| crystal | method | result |
|---|---|---|
| Y$_3$Al$_5$O$_{12}$(110)/rhombohedral CuAlO$_2$(01-12) | r²SCAN+rVV10 | shortest film–substrate distance 1.79 Å |
| Co$_2$B(110)/MoO$_3$(100) | r²SCAN+rVV10 | shortest film–substrate distance 1.88 Å; interface dipole Δ -1.73 eV |
| Si$_2$N$_2$O(100)/InN(10-10) | r²SCAN+rVV10 | shortest film–substrate distance 1.70 Å |
| Fm-3m LaS(100) on 6H SiC(10-10) | r²SCAN+rVV10 | shortest film–substrate distance 2.50 Å |
| RuO$_2$(110)/La$_2$SiO$_5$(010) | r²SCAN+rVV10 | shortest film–substrate distance 1.96 Å; interface dipole Δ 0.802 eV |
| MgAl$_2$O$_4$(100)/t-HfO$_2$(001) | r²SCAN+rVV10 | shortest film–substrate distance 1.80 Å |
| Al(100)/AlInP$_2$(001) [zincblende (100)], fit 4 | r²SCAN+rVV10 | shortest film–substrate distance 2.53 Å; interface dipole Δ 0.179 eV |
| fcc Co(110)/MgO(100), fit 2 | r²SCAN+rVV10 | shortest film–substrate distance 2.11 Å; interface dipole Δ 2.00 eV |
| trigonal SiO$_2$(10-10)/rhombohedral MoS$_2$(0001) | r²SCAN+rVV10 | shortest film–substrate distance 2.61 Å |
| P63/mmc Ru(0001) on P4/nmm BaHI(001) | r²SCAN+rVV10 | shortest film–substrate distance 2.73 Å; interface dipole Δ 1.24 eV |
| ZnTe(100)/InGaAs$_2$(001) [zincblende (100)], fit 4 | r²SCAN+rVV10 | shortest cross-interface distance d$_{min}$ 2.41 Å |
| PdSi(011)/BaO(100) | r²SCAN+rVV10 | shortest film–substrate distance 1.65 Å; interface dipole Δ 3.24 eV |
| NiSi(001)/rhombohedral MoS$_2$(0001) | r²SCAN+rVV10 | shortest film–substrate distance 2.26 Å; interface dipole Δ -0.161 eV |
| Tb(10-10)/TiNiSn(100) | r²SCAN+rVV10 | shortest film–substrate distance 2.53 Å; interface dipole Δ -0.66 eV |
| TaN(11-20) [P-6m2]/HfS$_3$(001) | r²SCAN+rVV10 | shortest film–substrate distance 2.42 Å; interface dipole Δ -0.02 eV |
| Tc(10-10)/BP(110) | r²SCAN+rVV10 | shortest film–substrate distance 2.31 Å; interface dipole Δ -0.85 eV |
| Nb$_3$B$_4$(101)/rhombohedral InSe(0001) | r²SCAN+rVV10 | shortest film–substrate distance 2.13 Å; interface dipole Δ -1.06 eV |
| PdHg(101)/HgCdTe$_2$(100) [zincblende (110)] | r²SCAN+rVV10 | shortest film–substrate distance 2.65 Å; interface dipole Δ 0.09 eV |
| Ba$_3$P$_4$(100)/SrIn$_2$O$_4$(100) | r²SCAN+rVV10 | shortest film–substrate distance 1.65 Å |
| I41/amd Sn(110) on Fd-3m Ge(100) | r²SCAN+rVV10 | shortest film–substrate distance 2.62 Å |
| LaBi(100)/K$_2$O(110) | r²SCAN+rVV10 | shortest film–substrate distance 2.17 Å; interface dipole Δ 2.71 eV |
| Fm-3m Au(111) on P-3m1 Nd2O2Se(0001) | r²SCAN+rVV10 | shortest film–substrate distance 2.37 Å; interface dipole Δ 1.26 eV |
| Bi$_2$MoO$_6$(100)/WSe$_2$(0001) | r²SCAN+rVV10 | shortest film–substrate distance 3.12 Å; interface dipole Δ 0.175 eV |
| body-centered cubic W(110)/B$_6$P(10-11), fit 2 | r²SCAN+rVV10 | shortest film–substrate distance 2.31 Å; interface dipole Δ -0.518 eV |
| Pm-3m FeNi3(111) on P63/mmc BaAgSb(0001) | r²SCAN+rVV10 | shortest film–substrate distance 3.21 Å; interface dipole Δ 3.68 eV |
| LaSn$_3$(111)/CuScS$_2$(11-20) | r²SCAN+rVV10 | shortest film–substrate distance 2.63 Å; interface dipole Δ -0.55 eV |
| Nb$_2$C(011)/ScF$_3$(100) | r²SCAN+rVV10 | shortest film–substrate distance 2.20 Å; interface dipole Δ -1.09 eV |
| Cu(100)/Sr$_3$Ti$_2$O$_7$(001), fit 2 | r²SCAN+rVV10 | shortest film–substrate distance 2.04 Å; interface dipole Δ 2.90 eV |
| Tc(0001)/CdCl$_2$(0001) | r²SCAN+rVV10 | shortest film–substrate distance 2.58 Å; interface dipole Δ 0.0542 eV |
| Pm-3m TmIn3(100) on P42/mnm MgF2(100) | r²SCAN+rVV10 | shortest film–substrate distance 2.19 Å; interface dipole Δ -0.11 eV |
| Fm-3m CaS(100) on Fd-3m MgAl2O4(100) | r²SCAN+rVV10 | shortest film–substrate distance 2.16 Å |
| ZrIr$_3$(110)/Ta$_5$B$_6$(010) | r²SCAN+rVV10 | shortest film–substrate distance 1.90 Å |